Calculated properties

cubic YNiSb (F-43m, cubic) / rev-vdW-DF2 / unit cell volume: 253.0 Å³ / number of formula units Z: 4
monoclinic Zr3Si3N8 (C2, monoclinic) / DFT-r2SCAN / unit cell volume: 333.0 Å³ / number of atoms in the cell: 28
tetragonal ordered Ga0.25In0.5Al0.25N (I-4, tetragonal) / PET-OMAD-S (machine-learned potential) / unit cell volume (16 atoms): 208.1 Å³
GeH (P42/mmc) / DFT-PBE / unit cell volume: 49.61 Å³ / number of formula units Z: 2 / volume per atom: 12.40 Å³
MnP-type PtGe (Pnma, orthorhombic) / rev-vdW-DF2 / unit cell volume: 133.0 Å³ / number of formula units Z: 4 / volume per atom: 16.63 Å³
YAu3Si2 (P6/mmm) / DFT-r2SCAN / unit cell volume (6 atoms): 112.2 Å³
rhombohedral Rb5YBi4Te2Se8 (R-3m, rhombohedral) / r2SCAN+rVV10 / unit cell volume (hexagonal axes): 1964 Å³ / number of atoms in the cell: 60
BeCl2 (P-3m1) / PET-OMat-S+D3(BJ) (machine-learned potential) / unit cell volume: 51.98 Å³ / number of atoms in the cell: 3
γ-InSe / HSE06+D3 / unit cell volume (hexagonal axes, Z = 6): 361.1 Å³
cubic Ag7Sn (Fm-3m, cubic) / rVV10 / unit cell volume: 606.0 Å³ / number of formula units Z: 4
monoclinic Ca3Nb2O8 (C2/m, monoclinic) / N12 / unit cell volume (26 atoms): 372.4 Å³
orthorhombic MgPdZn (Amm2, orthorhombic) / DFT-r2SCAN / unit cell volume (Z = 4): 183.7 Å³
CsLaI3 (P63/mmc) / r2SCAN+rVV10 / unit cell volume: 466.3 Å³ / number of formula units Z: 2
rhombohedral MnCr2SiSe6 (R3, rhombohedral) / DFT-r2SCAN / unit cell volume (hexagonal axes, Z = 3): 616.2 Å³
tetragonal ordered NbW0.5Mo0.5 (P4/mmm, tetragonal) / MACE-MPA-0 (machine-learned potential) / unit cell volume: 67.89 Å³ / number of atoms in the cell: 4
TaRhCoZn (I-4m2) / DFT-r2SCAN / unit cell volume: 108.7 Å³ / number of formula units Z: 2
tetragonal YTa2Ge2 (I4/mmm, tetragonal) / DFT-r2SCAN / unit cell volume (10 atoms): 193.9 Å³
monoclinic CaGa2O4 (P21/m, monoclinic) / r2SCAN+rVV10 / unit cell volume (Z = 2): 163.0 Å³ / volume per atom: 11.64 Å³
orthorhombic NbFeAs (Pnma, orthorhombic) / DFT-r2SCAN / unit cell volume (Z = 4): 176.0 Å³
AsSe (P-3m1) / r2SCAN+rVV10 / unit cell volume: 276.0 Å³ / number of formula units Z: 6
Mn2Cr3MoO8 (R-3m) / r2SCAN+U / unit cell volume (hexagonal axes, 42 atoms): 470.8 Å³
tetragonal BaLaScO4 (I4mm, tetragonal) / DFT-PBEsol / unit cell volume: 210.0 Å³ / number of atoms in the cell: 14
tetragonal CuAg3Al9 (I4mm, tetragonal) / r2SCAN+rVV10 / unit cell volume (26 atoms): 406.6 Å³
rhombohedral CdVO3 (R-3c, rhombohedral) / DFT-r2SCAN / unit cell volume (hexagonal axes): 318.0 Å³ / number of atoms in the cell: 30
orthorhombic VFe3 (Immm, orthorhombic) / DFT-r2SCAN / unit cell volume (8 atoms): 96.24 Å³ / volume per atom: 12.03 Å³
CaLu2O4 (Pnma) / DFT-r2SCAN / unit cell volume (28 atoms): 367.6 Å³
orthorhombic AuCuO4 (Amm2, orthorhombic) / DFT-PBE / unit cell volume (Z = 2): 138.1 Å³
MoSSe (P3m1) / r2SCAN+D3(BJ) / unit cell volume: 229.4 Å³ / number of atoms in the cell: 12
rhombohedral In6AlAs6Sb (R3m, rhombohedral) / PET-MAD-S 1.6 (machine-learned potential) / unit cell volume (hexagonal axes): 1195 Å³ / number of formula units Z: 3 / volume per atom: 28.46 Å³
tetragonal Pd6Si (P4/mmm, tetragonal) / GFN1-xTB (tight binding) / unit cell volume (7 atoms): 112.2 Å³
KNpVCl6 (P-31c) / r2SCAN+U+rVV10 / unit cell volume: 526.0 Å³ / number of formula units Z: 2
Cu4Hg2PbGeS6Se2 (Cm) / MACE-MPA-0 (machine-learned potential) / unit cell volume: 720.6 Å³ / number of atoms in the cell: 32